compound	space group	case	method	result
Al2GaP2As	Imm2	(100) facet, 11.7 Å thick layer	DFT (PBEsol)	surface energy per unit area 0.9 J/m²
MoB3	R-3m	-	r2SCAN meta-GGA	ρ 5.83 g cm⁻³; energy relative to the most stable decomposition products 2 meV/atom; E_coh 6.39 eV atom⁻¹; total density of states (TDOS) at EF 0.11 per eV per atom